Simulation summary

CaTa2O6 (P4/mmm)
functional: DFT-PBEsol
unit cell volume: 120.8 Å³
number of atoms in the cell: 9

CCl4 (I-42m)
functional: HSE06+D3
unit cell volume (10 atoms): 282.3 Å³
volume per atom: 28.23 Å³

Ca2ZnSn (Fm-3m)
functional: DFT-HSE06
unit cell volume: 435.6 Å³
number of atoms in the cell: 16

MgVO3 (Imma)
functional: r2SCAN+U
unit cell volume: 217.4 Å³
number of formula units Z: 4

Ti3WIr2 (Cmmm)
functional: DFT-r2SCAN
unit cell volume: 180.5 Å³
number of formula units Z: 2

Ir2Ag (I4/mmm)
functional: DFT-PBEsol
unit cell volume (Z = 2): 89.95 Å³
volume per atom: 14.99 Å³

CuAgBiO3 (Pc)
functional: DFT-r2SCAN
unit cell volume (24 atoms): 338.8 Å³

Ba2SrAl2As4 (C2/m)
functional: DFT-PBEsol
unit cell volume (Z = 2): 491.6 Å³

Rb2YF5 (Cmcm)
functional: DFT-r2SCAN
unit cell volume: 601.0 Å³
number of formula units Z: 4

cuprite Cu2O
functional: DFT-r2SCAN
unit cell volume (6 atoms): 76.54 Å³

TlCuTiS3 (P21/m)
functional: PET-OMAD-S (machine-learned potential)
unit cell volume (12 atoms): 237.2 Å³
volume per atom: 19.76 Å³

CaMnSi (P4/nmm)
functional: DFT-PBEsol
unit cell volume (6 atoms): 115.0 Å³

Ti2CuAg (Pmma)
functional: optB86b-vdW
unit cell volume: 125.4 Å³
number of atoms in the cell: 8

Li4OsO5 (C2/c)
functional: DFT-r2SCAN
unit cell volume (40 atoms): 342.0 Å³

ZrPt6Cu (P4/mmm)
functional: DFT-PBEsol
unit cell volume (Z = 1): 120.5 Å³

ZrTaSi2C4 (P1)
functional: SevenNet-l3i5 (machine-learned potential)
unit cell volume (16 atoms): 201.6 Å³
volume per atom: 12.60 Å³